DFT results

At the DFT (r2SCAN) level, AgScS2 in P-3m1 shows a calculated energy band gap of 1.28 eV.
At the r2SCAN+rVV10 level, CeNaSTe in R3m, rhombohedral shows an E_hull of 29 meV/atom, an energy of cohesion of 4.56 eV atom⁻¹, a D_calc of 4.67 g/cm3 and a DFT+SOC formation energy of -1.789 eV atom⁻¹.
At the r2SCAN+rVV10 level, Rb2PrCl5 in Pnma shows an isochoric specific heat capacity (298 K) of 0.393 J g⁻¹ K⁻¹.
At the r2SCAN+U shifted to the HSE06 gap level, Ba2HO9V3 in P2_1/m, monoclinic shows a refractive index n_b at 589 nm of 1.98, a refractive index at 589 nm for light polarized almost perpendicular to the bc plane of 1.98 and a refractive index at 589 nm at 8° to the c axis of 2.07.
According to r2SCAN+rVV10, Fm-3m PbTe(100) on Fd-3m Ge(100) has a W_sep of 0.86 J/m^2, a shortest interatomic distance across the interface of 2.67 Å and a dipole at the interface of -0.67 eV.
At the DFT (r2SCAN) level, ordered BeHg0.5Zn0.5S2 in Cm, monoclinic shows a calculated width of the largest electronic gap close to E_F of 2.175 eV and a calculated gap between the highest occupied and lowest unoccupied levels of 2.175 eV.
According to DFT (r2SCAN), Ba2LaO6Sb in Fm-3m, cubic has a lowest zone-center optical phonon frequency (negative if imaginary) of -110.2 1/cm, an average electronic part of the relative permittivity of 3.996, a long-wavelength refractive index n_∞ averaged over polarisation directions of 1.999 and a signed birefringence (n_ε − n_ω) of 0.000.
According to DFT (r2SCAN), the La-Pd-Ga compound La4PdGa12 in Im-3m, cubic has a Re ε_r at 633 nm wavelength of -10 and an absorptive part ε_2 of the complex permittivity for 633 nm light of 34.
At the r2SCAN+rVV10 level, Bi2Ge2S5 in P-3m1, trigonal (P-3m1-ordered, unlike-pair fraction 14%) shows a D_calc of 5.650 g/cm3, a mean nearest-neighbor separation of 2.649 Å, a lattice parameter a of 3.869 Å and a lattice constant c of 32.81 Å.
At the r2SCAN+rVV10 level, 1L PtSe2 in contact with Pd(100) shows a work per unit area to rigidly separate the interface of 1.827 J/m^2, an interlayer distance of 2.146 Å, a WF of the contact of 5.166 eV and a ΔE_vac on adding the sheet of -0.077 eV.
According to r2SCAN+rVV10, K4Ac3NpS8 in R-3m has an E_hull of 8 meV/atom, an energy of cohesion of 4.92 eV atom⁻¹, a D_calc of 4.64 g/cm3 and a DFT+SOC formation energy of -2.103 eV atom⁻¹.
According to r2SCAN+D4, Ge has a highest phonon frequency as q → 0 including the nonanalytic term of 300 1/cm. When it is measured, the zone-centre LO phonon is 303 cm⁻¹ (298 K).
At the r2SCAN+U level, the (01-2) surface of Sr2CoWO6 in P-1 (ending in O over O) shows a γ_surf of 1.10 J/m^2.
At the r2SCAN+SOC level, the Pt-Ag-Cu compound PtAgCu in I4mm, tetragonal shows a volume of 14.6 Å^3/atom.
At the DFT (r2SCAN) level, the calcium tungsten oxide Ca2WO5 in C2, monoclinic (for T = 600 K) shows a third- to second-order force ratio F_3/F_2 in percent at classical thermal displacements of 21, a % of heat-carrying phonon scattering from 4ph processes of 15 and a wave-like tunneling share of κ_L in percent of 16.
At the DFT (r2SCAN) level, Br_{i} diffusion in bixbyite In2O3 (charge state -1) (remark: In r2SCAN a form with the displaced host atom further from the guest, or the host further rearranged, lies up to 0.3 eV below the lowest compact form; this method missed its lab check) shows a 3D migration barrier of 1.73 eV.
According to DFT (r2SCAN), the Hf-Pd-Zn compound HfPd5Zn in P4/mmm, tetragonal has an average Bader volume of Hf of 12.4 Å³, an average Bader volume of Pd of 17.7 Å³ and an average Bader volume of Zn of 11.5 Å³.
At the hybrid DFT (HSE06) level, a Cl dopant on an O site in α-Al2O3 in R-3c, rhombohedral (remark: shallow levels aren't counted) shows a max. stable charge state of 1 e.
At the hybrid DFT (HSE06) level, F on N's site next to F on N's site in wurtzite GaN in P63mc shows a (4+/2+) transition level above the valence band of 1.31 eV, a (4+/2+) transition level below the conduction band of 1.89 eV, a (2+/0) transition level above the valence band of 2.58 eV and a (2+/0) transition level below the conduction band of 0.62 eV.
At the DFT (r2SCAN) level, Ti2CrRuN4 in P-6m2 shows a formation energy from the elements of -0.72 eV atom⁻¹.
At the r2SCAN+rVV10 level, 3R-MoSSe shows an electric field gradient V_zz at Mo of -7.13 ×10²¹ V/m², an asymmetry parameter of the electric field gradient at Mo of 0.00, a Mo NQCC (absolute value) of 3.79 MHz, a position of the highest-frequency peak in the molybdenum NQR spectrum of 1.14 MHz, an electric field gradient V_zz at Se of -11.2 ×10²¹ V/m² and an asymmetry parameter of the electric field gradient at Se of 0.00.
At the HSE06 + SOC level, holes in Sr(ClO3)2 in Fdd2 (remark: The holes are so heavy that they may hop rather than move in bands, which the calculation assumes) shows a Seebeck coefficient at 300 K and a carrier concentration of 1e+18 cm⁻³ of 774 μV/K, a Seebeck coefficient at 300 K and a carrier concentration of 1e+19 cm⁻³ of 576 μV/K, a Seebeck coefficient at 300 K and a carrier concentration of 1e+20 cm⁻³ of 378 μV/K and a Seebeck coefficient at 300 K and a carrier concentration of 1e+21 cm⁻³ of 189 μV/K.
At the r2SCAN+rVV10 level, α-Bi4P6Se18 shows a Bi 6s electron count per atom (filled states) of 2.0, a bismuth 6s band centre (filled states only, valence band top at zero) of -10.26 eV, a Bi 6p electron count per atom (filled states) of 2.3, a P 3p electron count per atom (filled states) of 3.0, a Se 4p electron count per atom (filled states) of 4.4 and a selenium 4p band centre (filled states only, valence band top at zero) of -2.25 eV.
At the DFT (r2SCAN) level, CaScAl in P63/mmc shows an absorption cross section per unit volume of a small sphere in water from 400 to 700 nm of 24 μm²/μm³ and an absorption cross section per unit volume of a small sphere in water from 700 to 1350 nm of 5.0 μm²/μm³.